Calculations on the (10-1) surface plane of TiVO4 [P21/c, no. 14] (terminated by 2 O, with TiV beneath, from the bulk band edges) with HSE06 yield a conduction band minimum below the vacuum level of 5.9 eV.
With r2SCAN, we obtain for Mg2InC [P21/m] an average volume per atom of 20 Å³ per atom.